First-principles data

Hf₅ZrN₆ (P6̄m2)
functional: DFT (PBE)
unit cell volume (12 atoms): 141.1 Å³
volume per atom: 11.76 Å³

PdNiAu₆ (I4/mmm)
functional: PET-OMat-S (machine-learned potential)
unit cell volume: 267.3 Å³
number of formula units Z: 2

barium squarate (BaC₄O₄) (I4₁/amd)
functional: HSE06 hybrid DFT
volume of the unit cell (36 atoms): 618.5 Å³

In2AlN2Sb (P3m1)
functional: r2SCAN meta-GGA
conventional cell volume (12 atoms): 229.5 Å³
volume per atom: 19.13 Å³

Ba₅Ag₂In (I4/mcm)
functional: r2SCAN meta-GGA
volume of the conventional unit cell: 1348 Å³
number of formula units Z: 4
volume per atom: 42.12 Å³

VFe₉Al₂ (P4/mmm)
functional: r2SCAN meta-GGA
volume of the conventional unit cell (12 atoms): 144.8 Å³

Lu₂MgPtO₆ (P2₁/c)
functional: r2SCAN meta-GGA
volume of the conventional unit cell: 223.0 Å³
number of atoms in the cell: 20
volume per atom: 11.15 Å³

CoPdAgIn (Pmmm)
functional: HSE06 hybrid DFT
volume of the unit cell: 66.03 Å³
number of formula units Z: 1

CsPaO₃ (Pm3̄m)
functional: r2SCAN meta-GGA
unit cell volume: 87.05 Å³
number of formula units Z: 1

Mo3NbN4 (Pm-3m)
functional: SevenNet-l3i5 (machine-learned potential)
unit-cell volume: 83.73 Å³
number of atoms in the cell: 8

Ni₂CrTaO₆ (R3)
functional: DFT (PBEsol)
unit-cell volume (hexagonal axes, Z = 3): 298.7 Å³
volume per atom: 9.958 Å³

In3Ga5P6As2 (R3m)
functional: GFN1-xTB (tight binding)
unit cell volume (hexagonal axes, 48 atoms): 1144 Å³

CuBe₂BS₄ (P4̄2₁m)
functional: r2SCAN meta-GGA
unit-cell volume (32 atoms): 455.7 Å³
volume per atom: 14.24 Å³

Zn₃CTe (Pmmm)
functional: PET-OMAD-S (machine-learned potential)
volume of the unit cell (5 atoms): 85.39 Å³
volume per atom: 17.08 Å³

Mn₂FeGe (F4̄3m)
functional: r2SCAN meta-GGA
unit-cell volume (16 atoms): 206.1 Å³

TiNbCN (P4/mmm)
functional: r2SCAN meta-GGA
cell volume V: 41.66 Å³
number of atoms in the cell: 4

arsenic (As) (P6₃/mmc)
functional: PBE+D3(BJ)
unit cell volume: 39.69 Å³
number of atoms in the cell: 2
volume per atom: 19.85 Å³

tantalum monoxide (TaO) (R3̄m)
functional: SCAN+rVV10
cell volume (hexagonal axes, 6 atoms): 65.11 Å³
volume per atom: 10.85 Å³

full-Heusler MnCo₂Al
functional: HSE06 hybrid DFT
remark: doubtful
cell volume (16 atoms): 214.5 Å³

Be2PoTe (Pmc21)
functional: r²SCAN+rVV10
unit cell volume (Z = 2): 189.1 Å³

Nb4Ag3AuIn4 (Imm2)
functional: r2SCAN meta-GGA
unit cell volume (24 atoms): 452.0 Å³

YCo₄Ge₂ (P4₂/mnm)
functional: r2SCAN meta-GGA
volume of the unit cell: 198.0 Å³
number of formula units Z: 2
volume per atom: 14.14 Å³

Ba₄PdAu (C2/c)
functional: r2SCAN meta-GGA
cell volume (24 atoms): 1143 Å³

ordered In₀.₆Ga₀.₄N (Cm)
functional: PET-OMAD-S (machine-learned potential)
unit-cell volume: 274.9 Å³
number of atoms in the cell: 20

Rh₅AgSn₂ (I4₁/amd)
functional: DFT (PBEsol)
volume of the conventional unit cell (32 atoms): 488.6 Å³

Li₂BeSi₂Te₂Se₄ (Fdd2)
functional: r²SCANh
volume of the unit cell: 2145 Å³
number of formula units Z: 8

In₂AlP₂As (P3m1)
functional: PET-OMat-S (machine-learned potential)
conventional cell volume (6 atoms): 152.5 Å³

ScPbSe₂I (I4̄m2)
functional: DFT (PBEsol)
volume of the conventional unit cell (Z = 2): 336.8 Å³

W₂MoSi₆ (Fmmm)
functional: MACE-MPA-0 (machine-learned potential)
unit cell volume: 486.9 Å³
number of atoms in the cell: 36

BaBiAsB2O7 (R3)
functional: r2SCAN meta-GGA
cell volume V (hexagonal axes, 36 atoms): 487.6 Å³
volume per atom: 13.54 Å³

SiC₂As₄ (Pn3̄m)
functional: DFT-LDA
volume of the unit cell (Z = 2): 954.2 Å³

calcium hexaboride (CaB₆) (Pm3̄m)
functional: B3LYP
unit cell volume (7 atoms): 71.19 Å³